strontium cobalt fluoride (SrCoF5) (space group C2/c, no. 15) | r²SCAN+U | vibrational free energy (50 K) 47 meV/atom | vibrational free energy (100 K) 44 meV/atom | vibrational free energy (200 K) 29 meV/atom | vibrational free energy (298 K) 5 meV/atom | vibrational free energy (600 K) -108 meV/atom | vibrational free energy (1000 K) -315 meV/atom